Simulation summary

crystal; symmetry; case; functional; remark; result
tetragonal calcium carbide; I4/mmm, No. 139; +0.8% biaxial strain in the (100) plane; DFT-PBEsol; -; softest optical mode frequency at q = 0 (negative if unstable) 232.2 cm^-1
monoclinic NaLi3H8N4; C2, No. 5; at 1.5 GPa; DFT-PBEsol; -; softest optical mode frequency at q = 0 (negative if unstable) -87.56 cm^-1
monoclinic BiB2AsO6; P2_1, No. 4; -; DFT-HSE06; -; static dielectric constant ε_0 3.4
orthorhombic distrontium cuprate; Immm, No. 71; -; DFT-PBE; doubtful: it includes the strain energy of another functional's geometry; enthalpy of formation -2.06 eV per atom
triclinic CoFe4AlO8; P-1, No. 2; -; r2SCAN+U; -; enthalpy of formation -1.91 eV per atom
rhombohedral sodium bismuth sulfide; R-3m, No. 166; -; DFT-PBEsol; -; B_0 44 GPa
PdPtTe2; R3m; -; r2SCAN+rVV10; -; computed E_g 0.00 eV
delta-niobium dihydride; -; -2.4% uniaxial strain along [001]; DFT-r2SCAN; -; "product of resistivity and electron mean free path in the ab plane 7.645 10⁻¹⁶ Ω m²; c-axis resistivity–mean free path product 9.325 10⁻¹⁶ Ω m²; elastic strain energy 2.794 meV per atom; stress along the uniaxial loading direction (positive for tension) -4.714 GPa"